Computed values

tetragonal Ga12 In1 Mg3 in P4/mmm was studied in r2SCAN, where its ρλ along the worst axis equals 10.9 ×10⁻¹⁶ Ω m². tetragonal Nb1 Pt1 V2 in P4$_{2}$/mmc was studied in r2SCAN, where its ρλ along the worst axis equals 18.8 ×10⁻¹⁶ Ω m². Within r2SCAN, tetragonal Mo5 Pt4 in I4/mmm is found to have a ρλ along the worst axis of 12.0 ×10⁻¹⁶ Ω m². orthorhombic ordered SnAs$_{0.2}$P$_{0.8}$ in Immm was studied in r2SCAN, where its ρλ along the worst axis equals 10.6 ×10⁻¹⁶ Ω m². monoclinic Mg1 P2 Pd8 in C2/m was studied in r2SCAN, where its ρλ along the worst axis equals 20.6 ×10⁻¹⁶ Ω m². hexagonal Co1 In3 La3 Sn2 in P$\bar{6}$2m was studied in r2SCAN, where its ρλ along the worst axis equals 48.7 ×10⁻¹⁶ Ω m². Within r2SCAN, TiGaGe in Cmcm is found to have a ρλ along the worst axis of 17.0 ×10⁻¹⁶ Ω m². Within r2SCAN, tetragonal Au5 Ni1 Zn4 in P4/mmm is found to have a ρλ along the worst axis of 10.9 ×10⁻¹⁶ Ω m². orthorhombic Au3 Ca4 Ge1 in Pmm2 was studied in r2SCAN, where its ρλ along the worst axis equals 41.1 ×10⁻¹⁶ Ω m². tetragonal Al4 Au3 Ba2 Ge1 in P$\bar{4}$m2 was studied in r2SCAN, where its ρλ along the worst axis equals 51.8 ×10⁻¹⁶ Ω m². Within r2SCAN, tetragonal Co2 Ge2 La1 in P4/nmm is found to have a ρλ along the worst axis of 32.5 ×10⁻¹⁶ Ω m². monoclinic C2 N1 O3 Y6 in C2/m was studied in r2SCAN, where its ρλ along the worst axis equals 29.1 ×10⁻¹⁶ Ω m². Zr2InN in R-3m was studied in r2SCAN, where its ρλ along the worst axis equals 17.8 ×10⁻¹⁶ Ω m². Within r2SCAN, Mg3Pd2Pt2 in C2/m is found to have a ρλ along the worst axis of 12.4 ×10⁻¹⁶ Ω m². Within r2SCAN, tetragonal Cu1 Fe2 Ga1 in I4/mmm is found to have a ρλ along the worst axis of 10.8 ×10⁻¹⁶ Ω m² and a transport spin polarization P$_{t}$ of 61 %. Within r2SCAN, monoclinic Ag1 Cu3 in C2/m is found to have a ρλ along the worst axis of 8.22 ×10⁻¹⁶ Ω m². Y2Al3 in Immm was studied in r2SCAN, where its ρλ along the worst axis equals 33.7 ×10⁻¹⁶ Ω m² and its transport spin polarization P$_{t}$ equals -7 %. monoclinic Al1 Ca2 Ge2 in C2/m was studied in r2SCAN, where its ρλ along the worst axis equals 201 ×10⁻¹⁶ Ω m².